Calculated properties

| Compound | Symmetry | Theory | Result |
|---|---|---|---|
| orthorhombic CaIn2O4 (calcium indium oxide) | Cmcm, No. 63 | r2SCAN | shear modulus G 70.7 GPa; E 184 GPa; transverse contraction ratio 0.30; D_calc 6.26 g/cm³; K 153 GPa; universal anisotropy index A^U 0.39 |
| orthorhombic V-Cr-Ru compound V6CrRu | Cmmm, No. 65 | r2SCAN | shear modulus G 44.8 GPa; E 126 GPa; transverse contraction ratio 0.41; D_calc 7.38 g/cm³; K 225 GPa; universal anisotropy index A^U 3.1 |
| monoclinic Li11TiP5 (lithium titanium phosphide) | Cm, No. 8 | r2SCAN | shear modulus G 34 GPa; E 80 GPa |
| rhombohedral Ba-Pd-Cu compound Ba2PdCu | R3m, No. 160 | r²SCAN+rVV10 | shear modulus G 6.7 GPa; E 18.1 GPa; transverse contraction ratio 0.35; D_calc 5.11 g/cm³; K 18.1 GPa; universal anisotropy index A^U 6.4 |
| tetragonal LaRu2Sn2B (lanthanum ruthenium tin boride) | P4/mmm, No. 123 | r2SCAN | shear modulus G 83.7 GPa; E 209 GPa; transverse contraction ratio 0.25; D_calc 8.69 g/cm³; K 136 GPa; universal anisotropy index A^U 0.20 |
| AgBiSn2Se4 | P2/m | r²SCAN+rVV10 | shear modulus G 23.9 GPa; E 63.4 GPa; transverse contraction ratio 0.33; D_calc 7.06 g/cm³; K 60.6 GPa; universal anisotropy index A^U 1.7 |
| hexagonal SrAuGe (strontium gold germanide) | P-6m2, No. 187 | r2SCAN | shear modulus G 26.4 GPa; E 68.7 GPa; transverse contraction ratio 0.30; D_calc 7.82 g/cm³; K 51.1 GPa; universal anisotropy index A^U 1.2 |
| monoclinic ordered ZnSnSb0.5As1.5 | C2, No. 5 | r²SCAN+rVV10 | shear modulus G 33.0 GPa; E 83.7 GPa; transverse contraction ratio 0.27; D_calc 5.62 g/cm³; K 60.5 GPa; universal anisotropy index A^U 0.59 |
| Hf4VC3As2 | P-3m1 | PBEsol | shear modulus G 137 GPa; E 334 GPa |
| Ba3Zn2Ge4 | C2/m | r2SCAN | shear modulus G 35.9 GPa; E 86.0 GPa; transverse contraction ratio 0.20; D_calc 5.60 g/cm³; K 47.0 GPa; universal anisotropy index A^U 0.10 |
| MoFe2Ru3 | R-3m | r2SCAN | shear modulus G 101 GPa; E 265 GPa |
| trigonal Mg-Pd-Al compound Mg2PdAl6 | P-3m1, No. 164 | r2SCAN | shear modulus G 21.2 GPa; E 58.7 GPa; transverse contraction ratio 0.38; D_calc 3.28 g/cm³; K 82.1 GPa; universal anisotropy index A^U 3.6 |